DFT results

According to HSE06, B1 Li1 Lu2 O5 in #55 has a volume of the conventional unit cell (Z = 4) of 427.7 Å³.